{"compound": "orthorhombic CaPdO3", "space_group": "Cmcm", "system": "temperature: 300", "method": "Boltzmann equation in r²SCAN", "mean lattice thermal conductivity at 300 K by the Boltzmann equation in r2SCAN [W/(m K)]": 24.09, "lattice thermal conductivity in its worst direction at 300 K by the Boltzmann equation in r2SCAN [W/(m K)]": 12.76, "ratio of the best direction's lattice thermal conductivity to the worst's at 300 K by the Boltzmann equation in r2SCAN": 3.05, "mean width of the phonons, as a share of their frequency, at 300 K by the Boltzmann equation in r2SCAN [%]": 0.68, "share of the lattice thermal conductivity that is tunnelling between modes at 300 K by the Boltzmann equation in r2SCAN [%]": 0.87}
{"compound": "ZnGa2GeN4", "space_group": "I-42m", "system": "temperature: 300, grain: 2", "method": "Boltzmann equation in r²SCAN", "mean lattice thermal conductivity at 300 K by the Boltzmann equation in r2SCAN [W/(m K)]": 88.66, "lattice thermal conductivity in its worst direction at 300 K by the Boltzmann equation in r2SCAN [W/(m K)]": 87.01, "ratio of the best direction's lattice thermal conductivity to the worst's at 300 K by the Boltzmann equation in r2SCAN": 1.06, "mean width of the phonons, as a share of their frequency, at 300 K by the Boltzmann equation in r2SCAN [%]": 0.39, "share of the lattice thermal conductivity that is tunnelling between modes at 300 K by the Boltzmann equation in r2SCAN [%]": 0.20, "mean lattice thermal conductivity in grains of 2 nm at 300 K by the Boltzmann equation in r2SCAN [W/(m K)]": 2.33}